Calculated properties

compound; symmetry; theory; formation enthalpy [eV per atom]
Br5 K1 Mn1 Zn1; C2/c; r2SCAN+U+rVV10; -1.34
Li1 N3 Si2; P3₁; r2SCAN; -1.31
Cr2 Ga1 Mn3; P4/mmm; r2SCAN; -0.06
Ag1 Ge1 Yb1; P6̄2m; SCAN; -0.58